DFT results

With r2SCAN+rVV10, we obtain for orthorhombic Bi2Ba3O (No. 55) an electrons per atom (filled shells, O 2p) of 5.3 and a band centre from the valence band top (filled shells, O 2p) of -2.64 eV.

Calculations on monoclinic Al2Mo3GeSi3 (No. 5) with DFT (r2SCAN) yield an electrons per atom (filled shells, Mo 4d) of 5.6, a band centre from the Fermi level (filled shells, Mo 4d) of -2.49 eV, an electrons per atom (filled shells, Al 3p) of 2.1, a band centre from the Fermi level (filled shells, Al 3p) of -4.30 eV, an electrons per atom (filled shells, Ge 4s) of 1.2 and a band centre from the Fermi level (filled shells, Ge 4s) of -9.08 eV.

Calculations on monoclinic Pu2NpRb2Se6 (No. 12) with r2SCAN+rVV10 yield an electrons per atom (filled shells, Pu 5f) of 5.2, a band centre from the valence band top (filled shells, Pu 5f) of -0.59 eV, an electrons per atom (filled shells, Se 4p) of 4.6 and a band centre from the valence band top (filled shells, Se 4p) of -2.23 eV.

With r2SCAN+U+rVV10, we obtain for tetragonal MoRb2OBr5 (No. 107) an electrons per atom (filled shells, Rb 4p) of 6.0, a band centre from the valence band top (filled shells, Rb 4p) of -9.66 eV, an electrons per atom (filled shells, Mo 4d) of 4.0, a band centre from the valence band top (filled shells, Mo 4d) of -4.02 eV, an electrons per atom (filled shells, O 2p) of 4.5 and a band centre from the valence band top (filled shells, O 2p) of -4.36 eV.

Calculations on orthorhombic U3Sr4BaO14 (No. 64) with DFT (r2SCAN) yield an electrons per atom (filled shells, Ba 5p) of 5.9, a band centre from the valence band top (filled shells, Ba 5p) of -10.70 eV, an electrons per atom (filled shells, U 6d) of 1.7, a band centre from the valence band top (filled shells, U 6d) of -3.00 eV, an electrons per atom (filled shells, U 5f) of 2.5 and a band centre from the valence band top (filled shells, U 5f) of -1.65 eV.

Calculations on cubic HgEu3O (No. 221) with r2SCAN+rVV10 yield an electrons per atom (filled shells, Eu 5d) of 1.5, a band centre from the Fermi level (filled shells, Eu 5d) of -2.14 eV, an electrons per atom (filled shells, Eu 4f) of 6.8, a band centre from the Fermi level (filled shells, Eu 4f) of -0.40 eV, an electrons per atom (filled shells, Hg 5d) of 9.8 and a band centre from the Fermi level (filled shells, Hg 5d) of -7.23 eV.

With r2SCAN+rVV10, we obtain for C11H20N2O (P21) an electrons per atom (filled shells, N 2p) of 3.4 and a band centre from the valence band top (filled shells, N 2p) of -4.29 eV.

Calculations on Sr2YUO6 (P21/c) with r2SCAN+U yield an electrons per atom (filled shells, Y 4d) of 1.2, a band centre from the valence band top (filled shells, Y 4d) of -3.43 eV, an electrons per atom (filled shells, U 6d) of 1.7, a band centre from the valence band top (filled shells, U 6d) of -3.91 eV, an electrons per atom (filled shells, U 5f) of 2.6 and a band centre from the valence band top (filled shells, U 5f) of -1.59 eV.

With DFT (r2SCAN), we obtain for tetragonal AgScY2C (No. 123) an electrons per atom (filled shells, Y 4d) of 2.0, a band centre from the Fermi level (filled shells, Y 4d) of -1.81 eV, an electrons per atom (filled shells, Sc 3d) of 1.7, a band centre from the Fermi level (filled shells, Sc 3d) of -1.61 eV, an electrons per atom (filled shells, Ag 4d) of 9.7 and a band centre from the Fermi level (filled shells, Ag 4d) of -4.63 eV.

Calculations on rhombohedral Pb2SbI (No. 166) with r2SCAN+rVV10 yield an electrons per atom (filled shells, Pb 6s) of 1.9, a band centre from the valence band top (filled shells, Pb 6s) of -8.63 eV, an electrons per atom (filled shells, Pb 6p) of 1.8, an electrons per atom (filled shells, Sb 5s) of 1.6, a band centre from the valence band top (filled shells, Sb 5s) of -9.47 eV and an electrons per atom (filled shells, Sb 5p) of 3.6.

Calculations on monoclinic Au6Cu2Pd (No. 12) with DFT (r2SCAN) yield an electrons per atom (filled shells, Pd 4d) of 9.5, a band centre from the Fermi level (filled shells, Pd 4d) of -2.23 eV, an electrons per atom (filled shells, Cu 3d) of 9.8, a band centre from the Fermi level (filled shells, Cu 3d) of -2.41 eV, an electrons per atom (filled shells, Au 5d) of 9.8 and a band centre from the Fermi level (filled shells, Au 5d) of -4.44 eV.

Calculations on tetragonal GaNb4Sb2 (No. 140) with DFT (r2SCAN) yield an electrons per atom (filled shells, Sb 5s) of 1.5, a band centre from the Fermi level (filled shells, Sb 5s) of -10.12 eV, an electrons per atom (filled shells, Sb 5p) of 3.4 and a band centre from the Fermi level (filled shells, Sb 5p) of -3.48 eV.

With DFT (r2SCAN), we obtain for orthorhombic InPt2Sc (No. 63) an electrons per atom (filled shells, Sc 3d) of 1.7, a band centre from the Fermi level (filled shells, Sc 3d) of -2.87 eV, an electrons per atom (filled shells, Pt 5d) of 9.1, a band centre from the Fermi level (filled shells, Pt 5d) of -3.31 eV, an electrons per atom (filled shells, In 5s) of 1.2 and a band centre from the Fermi level (filled shells, In 5s) of -5.78 eV.

Calculations on orthorhombic NiLa4Ge3 (No. 25) with DFT (r2SCAN) yield an electrons per atom (filled shells, La 5d) of 2.2, a band centre from the Fermi level (filled shells, La 5d) of -1.76 eV, an electrons per atom (filled shells, La 4f) of 0.1, a band centre from the Fermi level (filled shells, La 4f) of -1.39 eV, an electrons per atom (filled shells, Ni 3d) of 8.9 and a band centre from the Fermi level (filled shells, Ni 3d) of -1.66 eV.

With r2SCAN+rVV10, we obtain for orthorhombic LuCmTe3 (No. 63) an electrons per atom (filled shells, Te 5s) of 1.7, a band centre from the valence band top (filled shells, Te 5s) of -11.10 eV, an electrons per atom (filled shells, Te 5p) of 4.5 and a band centre from the valence band top (filled shells, Te 5p) of -2.67 eV.

With r2SCAN+rVV10, we obtain for Y10B2Br15 (P-1) an electrons per atom (filled shells, Y 4d) of 1.8, a band centre from the Fermi level (filled shells, Y 4d) of -3.16 eV, an electrons per atom (filled shells, B 2p) of 2.7, a band centre from the Fermi level (filled shells, B 2p) of -1.67 eV, an electrons per atom (filled shells, Br 4p) of 5.3 and a band centre from the Fermi level (filled shells, Br 4p) of -5.37 eV.